DFT results

r²SCAN+U+rVV10 gives orthorhombic Cu4CsCl7 [#31] a formation energy relative to the convex hull of 15 meV atom⁻¹, a total DOS at the Fermi energy of 0.14 per eV per atom, a γ_band of 4.0 mJ/(mol K²) and a ρ_calc of 3.71 g/cm3.